Calculated properties

ordered Al0.5In0.5Te (space group I222) by PBEsol → unit cell volume (16 atoms) 456.0 Å³
Ni5Be4Si2 (space group Immm) by LDA → volume of the conventional unit cell (Z = 2) 209.0 Å³
Mg3NbRh4 (space group Pmmm) by r2SCAN → unit-cell volume (Z = 1) 121.1 Å³
TiAl2Si (space group I-4m2) by r2SCAN → conventional cell volume (Z = 2) 116.9 Å³
K3AcBr6 (space group R-3) by r2SCAN0 → cell volume V (hexagonal axes, Z = 3) 1301 Å³
Co4V2SiGe3 (space group Amm2) by r2SCAN → unit cell volume 270.3 Å³, number of formula units Z 2
molybdenum by LAK → volume of the unit cell (2 atoms) 32.69 Å³
Y3Mg7Ir4 (space group C2/m) by r2SCAN → unit cell volume (Z = 2) 567.6 Å³
MoMnB4 (space group Pmmm) by PBEsol → volume of the conventional unit cell 48.65 Å³, number of atoms in the cell 6
ScLiSSe (space group R3m) by PBEsol → volume of the conventional unit cell (hexagonal axes) 248.0 Å³, number of formula units Z 3
Ag2SnS2Se (space group Cmc2_1) by PET-OMat-S (machine-learned potential) → conventional cell volume (Z = 4) 629.0 Å³, volume per atom 26.21 Å³
TaNbMo2S8 (space group Pm) by GFN1-xTB (tight binding) → volume of the conventional unit cell 198.5 Å³, number of atoms in the cell 12
Cs2PbF2Br2Cl2 (space group Fmmm) by r2SCAN → unit cell volume (Z = 4) 1142 Å³, volume per atom 31.71 Å³
Na6AuBi2 (space group P6_3/mcm) by r2SCAN → unit-cell volume (Z = 2) 481.7 Å³, volume per atom 26.76 Å³
Ca2Au2InGa3 (space group Cm) by r2SCAN → conventional cell volume 329.3 Å³, number of atoms in the cell 16
AuFeSe2 (space group R3m) by MACE-MPA-0 (machine-learned potential) → volume of the unit cell (hexagonal axes) 287.3 Å³, number of atoms in the cell 12